With r²SCAN+SOC, we obtain for NbPtGe (space group Pnma, No. 62) a volume of the unit cell of 192.0 Å³ and a number of atoms in the cell of 12.
With SevenNet-l3i5 (machine-learned potential), we obtain for FeCo8 (space group I4/mmm) a volume of the unit cell of 198.2 Å³ and a number of formula units Z of 2.
Calculations on AgGaSTe (space group I2₁2₁2₁, No. 24) with PET-MAD-S 1.6 (machine-learned potential) yield a volume of the unit cell (16 atoms) of 411.2 Å³.
Calculations on BaHgO₂ (space group R-3m, No. 166) with HSE06 yield a volume of the unit cell (hexagonal axes) of 287.0 Å³ and a number of formula units Z of 3.